Simulation summary

Calculations on H5 Os1 Y1 (Cmcm, No. 63) with r2SCAN shifted to the HSE06 gap yield a static refractive index n(0) of 2.69, a high-frequency dielectric constant ε_∞ of 7.23, a n(589 nm) of 2.92, a long-wavelength Δn of 0.249, a double refraction for 589 nm light of 0.481 and a threshold energy for direct absorption of 1 per micrometer of 2.62 eV. Calculations on Cu1 Sc1 Sr1 Te3 (P21/m, No. 11) with r2SCAN+rVV10 shifted to the HSE06 gap yield a static refractive index n(0) of 2.96, a high-frequency dielectric constant ε_∞ of 8.73, a n(589 nm) of 3.75, a long-wavelength Δn of 0.225, a double refraction for 589 nm light of 0.977 and a threshold energy for direct absorption of 1 per micrometer of 1.40 eV. With r2SCAN+rVV10 shifted to the HSE06 gap, we obtain for Br6 Hg1 In2 Zr1 (R3, No. 146) a static refractive index n(0) of 2.19, a high-frequency dielectric constant ε_∞ of 4.81, a n(589 nm) of 2.41, a long-wavelength Δn of 0.102, a double refraction for 589 nm light of 0.111 and a threshold energy for direct absorption of 1 per micrometer of 2.56 eV. With r2SCAN+rVV10 shifted to the HSE06 gap, we obtain for Bi1 S4 Tl2 Y1 (P2/m, No. 10) a static refractive index n(0) of 3.04, a high-frequency dielectric constant ε_∞ of 9.23, a n(589 nm) of 3.59, a long-wavelength Δn of 0.083, a double refraction for 589 nm light of 0.222 and a threshold energy for direct absorption of 1 per micrometer of 1.91 eV. With r2SCAN shifted to the HSE06 gap, we obtain for Cs1 Ho1 O8 Se2 (P-3, No. 147) a static refractive index n(0) of 1.61, a high-frequency dielectric constant ε_∞ of 2.60, a n(589 nm) of 1.63, a long-wavelength Δn of 0.018, a double refraction for 589 nm light of 0.018 and an Abbe's number of 56. Calculations on Ca1 F5 Fe1 (C2/c, No. 15) with r2SCAN+U shifted to the HSE06 gap yield a static refractive index n(0) of 1.47, a high-frequency dielectric constant ε_∞ of 2.17, a n(589 nm) of 1.49, a long-wavelength Δn of 0.038, a double refraction for 589 nm light of 0.042 and an Abbe's number of 47. Calculations on Ga1 H1 Se2 (Pna21, No. 33) with r2SCAN shifted to the HSE06 gap yield a static refractive index n(0) of 2.33, a high-frequency dielectric constant ε_∞ of 5.44, a n(589 nm) of 2.48, a long-wavelength Δn of 0.038, a double refraction for 589 nm light of 0.021 and an Abbe's number of 11. With r2SCAN+rVV10 shifted to the HSE06 gap, we obtain for Gd6BCl12 (R-3) a static refractive index n(0) of 2.81, a high-frequency dielectric constant ε_∞ of 7.90, a n(589 nm) of 2.70, a long-wavelength Δn of 0.460, a double refraction for 589 nm light of 0.007 and a threshold energy for direct absorption of 1 per micrometer of 0.59 eV. With r2SCAN+rVV10 shifted to the HSE06 gap, we obtain for Cl3 I1 Nb1 (Immm, No. 71) a static refractive index n(0) of 2.32, a high-frequency dielectric constant ε_∞ of 5.38, a n(589 nm) of 2.58, a long-wavelength Δn of 0.207, a double refraction for 589 nm light of 0.352 and a threshold energy for direct absorption of 1 per micrometer of 2.35 eV. Calculations on Ga1 In1 Te4 Tl2 (I-42m, No. 121) with r2SCAN+rVV10 shifted to the HSE06 gap yield a static refractive index n(0) of 3.38, a high-frequency dielectric constant ε_∞ of 11.4, a n(589 nm) of 4.19, a long-wavelength Δn of 0.145, a double refraction for 589 nm light of 0.389 and a threshold energy for direct absorption of 1 per micrometer of 1.47 eV. With r2SCAN+U shifted to the HSE06 gap, we obtain for H2 Li1 Mn1 O8 P2 (P21212, No. 18) a static refractive index n(0) of 1.73, a high-frequency dielectric constant ε_∞ of 2.99, a n(589 nm) of 1.78, a long-wavelength Δn of 0.146, a double refraction for 589 nm light of 0.154 and an Abbe's number of 14. Calculations on O6 Pb2 Sb1 Sc1 (C2/c, No. 15) with r2SCAN shifted to the HSE06 gap yield a static refractive index n(0) of 2.28, a high-frequency dielectric constant ε_∞ of 5.21, a n(589 nm) of 2.36, a long-wavelength Δn of 0.009, a double refraction for 589 nm light of 0.010 and an Abbe's number of 23.